Simulation summary

Formula & Space group & Method & Remark & Result \\
\hline
NbPt$_2$Sn$_2$ & P3m1, no. 156 & r2SCAN & - & volume of the unit cell 103.4 Å³; number of formula units Z 1 \\
Cs$_3$AuSn$_4$ & P-4m2, no. 115 & r2SCAN & - & unit cell volume (8 atoms) 358.4 Å³ \\
MgTiO$_3$ & R3m, no. 160 & PBE & doubtful: the cell isn't fully relaxed & cell volume V (hexagonal axes) 179.7 Å³; number of formula units Z 3 \\
Ba$_3$BPO$_3$ & P6$_3$/mmc, no. 194 & r2SCAN & - & unit-cell volume 358.6 Å³; number of atoms in the cell 16 \\
FeB-type YPt & Pnma & r2SCAN & - & unit cell volume (8 atoms) 176.5 Å³ \\
PdPtAgZn & I4/mmm, no. 139 & r2SCAN & - & cell volume 241.2 Å³; number of formula units Z 4 \\
tetragonal SiS2 & I-42d & r2SCAN & - & unit cell volume 267.4 Å³; number of atoms in the cell 12 \\
MgIn$_2$Se$_4$ & I-4, no. 82 & r2SCAN & - & unit cell volume 403.5 Å³; number of atoms in the cell 14 \\
TiNiCuIn & F-43m & PBEsol & - & volume of the conventional unit cell 226.3 Å³; number of atoms in the cell 16; volume per atom 14.14 Å³ \\
(PH$_4$)Cl·3HF & R3, no. 146 & r²SCAN+rVV10 & - & conventional cell volume (hexagonal axes) 442.8 Å³; number of formula units Z 3 \\
HfSn$_2$O$_6$ & Pnnm, no. 58 & r²SCAN+rVV10 & - & unit cell volume (18 atoms) 219.2 Å³ \\
C6H6ONBr & P21 & r²SCAN+rVV10 & - & unit cell volume (30 atoms) 309.6 Å³ \\
BaPbZr2O6 & P4/mmm & PBE & - & volume of the unit cell 149.6 Å³; number of formula units Z 1 \\
YBiV$_2$O$_8$ & I-4m2, no. 119 & r2SCAN & - & unit-cell volume (Z = 2) 331.4 Å³; volume per atom 13.81 Å³ \\
Sc$_3$Ag$_2$In$_3$ & P-62m, no. 189 & r2SCAN & - & unit cell volume 171.0 Å³; number of formula units Z 1 \\
AuAg2Cl3 & Cmcm & SevenNet-0 (machine-learned potential) & doubtful: it relaxed to a cell whose proportions differ from the given one's by over 8% & unit-cell volume 559.7 Å³; number of formula units Z 4; volume per atom 23.32 Å³ \\